Calculations on tetragonal Be4ZnTe5 [I-4, No. 82] (temperature: 300) with r²SCAN+rVV10 yield a lattice thermal conductivity κ_L in the c direction at room temperature from the phonon BTE with the r2SCAN functional of 22.94 W m⁻¹ K⁻¹.
With DFT (r2SCAN), we obtain for trigonal SiBCP [P3m1, No. 156] (temperature: 300, grain: 20) a lattice thermal conductivity κ_L in the c direction at room temperature from the phonon BTE with the r2SCAN functional of 312.11 W m⁻¹ K⁻¹.
With DFT (r2SCAN), we obtain for tetragonal BaSiP2 [I-42d, No. 122] (temperature: 300) a lattice thermal conductivity κ_L in the c direction at room temperature from the phonon BTE with the r2SCAN functional of 2.01 W m⁻¹ K⁻¹.
With DFT (r2SCAN), we obtain for La3AlTe6 [Cmc21] (temperature: 300) a lattice thermal conductivity κ_L in the c direction at room temperature from the phonon BTE with the r2SCAN functional of 1.48 W m⁻¹ K⁻¹.